First-principles data

We ran r2SCAN+rVV10 with HSE06 band edges on S substituting for P (SP) in orthorhombic silicon phosphide (Cmc2_1, No. 36) (at (0, 0.0, 0.64) on Wyckoff site 4a, growth optimized to form this defect) and found that its defect formation energy at mid-gap is 0.97 eV.